Crystal & Space group & System & Theory & Adsorption energy ΔE_F calculated with HSE06+D4 [eV] \\
\hline
CaHf₂O₆Zn & #148 & (0001) facet & the study of adsorption in HSE06+D4 (starting from r2SCAN's structures) & 2.49 \\